r2SCAN predicts that CoAl5 (space group I4/mcm, tetragonal) has a resistivity from phonons at 300 K (in the basal plane) of 35.68 μΩ cm, a resistivity from phonons at 300 K (along c) of 50.34 μΩ cm, an electron-phonon coupling constant λ of 0.265 and an electrons' mean free path at 300 K of 8.031 nm.
r2SCAN predicts that TiV2RuN4 (space group P-3m1) has a resistivity from phonons at 300 K (in the basal plane) of 30.64 μΩ cm, a resistivity from phonons at 300 K (along c) of 251.8 μΩ cm, an electron-phonon coupling constant λ of 0.619 and an electrons' mean free path at 300 K of 2.938 nm.
r2SCAN predicts that YHfAs (space group P4/nmm) has a resistivity from phonons at 300 K (in the basal plane) of 28.42 μΩ cm, a resistivity from phonons at 300 K (along c) of 107.6 μΩ cm, an electron-phonon coupling constant λ of 0.366 and an electrons' mean free path at 300 K of 4.619 nm.
PBEsol gives SrAl (space group I4/mmm, tetragonal) (in the BaAl lattice) a resistivity from phonons at 300 K (in the basal plane) of 173.6 μΩ cm, a resistivity from phonons at 300 K (along c) of 82.35 μΩ cm, an electron-phonon coupling constant λ of 1.020 and an electrons' mean free path at 300 K of 2.266 nm.
PBEsol predicts that TaAgPtPd (space group I-4m2, tetragonal) (in the TaRhPtPd lattice) has a resistivity from phonons at 300 K (in the basal plane) of 38.93 μΩ cm, a resistivity from phonons at 300 K (along c) of 88.59 μΩ cm, an electron-phonon coupling constant λ of 0.687 and an electrons' mean free path at 300 K of 4.138 nm.
r2SCAN predicts that LaPt2As2 (space group I4/mmm, tetragonal) has a resistivity from phonons at 300 K (in the basal plane) of 23.77 μΩ cm, a resistivity from phonons at 300 K (along c) of 52.34 μΩ cm, an electron-phonon coupling constant λ of 0.787 and an electrons' mean free path at 300 K of 4.772 nm.
r2SCAN gives Ta2VC2 (space group R-3m) a resistivity from phonons at 300 K (in the basal plane) of 18.37 μΩ cm, a resistivity from phonons at 300 K (along c) of 13.06 μΩ cm, an electron-phonon coupling constant λ of 0.396 and an electrons' mean free path at 300 K of 8.161 nm.
r2SCAN gives PtAu (space group P4/nmm, tetragonal) ((2,2) superlattice) a resistivity from phonons at 300 K (in the basal plane) of 9.866 μΩ cm, a resistivity from phonons at 300 K (along c) of 12.60 μΩ cm, an electron-phonon coupling constant λ of 0.387 and an electrons' mean free path at 300 K of 11.52 nm. In experiments on Au0.5Pt0.5 (alloy), the resistivity is 43.5 μΩ cm (quenched single-phase solid solution, approximate maximum near 50% Au).
PBEsol predicts that ZrTiNSe (space group R3m, rhombohedral) (in the ZrTiCSe lattice) has a resistivity from phonons at 300 K (in the basal plane) of 32.31 μΩ cm, a resistivity from phonons at 300 K (along c) of 38.90 μΩ cm, an electron-phonon coupling constant λ of 0.604 and an electrons' mean free path at 300 K of 3.738 nm.
r2SCAN predicts that VS (vanadium(II) sulfide) (space group P-6m2, hexagonal) (in the TiS lattice) has a resistivity from phonons at 300 K (in the basal plane) of 37.94 μΩ cm, a resistivity from phonons at 300 K (along c) of 19.98 μΩ cm, an electron-phonon coupling constant λ of 0.382 and an electrons' mean free path at 300 K of 3.516 nm.